Simulation summary

1. Ba2CuMgV2F14 [C2/c]: r2SCAN+U separation of the two highest valence bands in the VBM spin channel 0.00 eV, absolute VBM↑–VBM↓ separation 1.64 eV